Simulation summary

According to GGA-PBE, Fe3Se3Tl [P63/m] (remark: another spin order may be lower) has a total magnetic moment of 6.07 μB per formula unit.

At the GGA-PBEsol level, CsTiBr3 [P63/mmc] (remark: other calculations of this phase find no net moment) shows a total magnetic moment of 1.17 μB per formula unit.

According to r²SCAN, C2Nb2Zr [Immm] has a total magnetic moment of 0.00 μB per formula unit.

According to r2SCAN+rVV10, sodium silicide (NaSi) [C2/c] has a total magnetic moment of 0.00 μB per formula unit.

At the r²SCAN level, HoHg3 [P63/mmc] (remark: 4f moments left out) shows a total magnetic moment of 0.00 μB per formula unit.

At the r²SCAN level, Lu2CoTcO6 [P21/m] shows a total magnetic moment of 0.00 μB per formula unit.

According to r2SCAN+rVV10, Ag2ZrBr6 [R-3] has a total magnetic moment of 0.00 μB per formula unit.

At the DFT-LDA level, Li2ReI6 [P-31m] (remark: not the ground state) shows a total magnetic moment of 3.00 μB per formula unit.